Within DFT (r2SCAN), Ga₅Co₂Zr₄ (P2/m) is found to have an E above hull of 109 meV per atom, a cohesive energy of the solid of 4.72 eV per atom, an electronic DOS g(EF) of 0.45 per eV per atom, a bare Sommerfeld coefficient of 11.6 mJ/(mol K²) and a D_calc of 7.27 g/cm3.

Au₂Mg₉Ca (I4₁/amd) was studied in DFT (r2SCAN), where its E above hull equals 40 meV per atom, its cohesive energy of the solid equals 2.31 eV per atom, its electronic DOS g(EF) equals 0.45 per eV per atom, its bare Sommerfeld coefficient equals 12.6 mJ/(mol K²), its D_calc equals 4.05 g/cm3 and its DFT+SOC formation energy equals -0.292 eV per atom.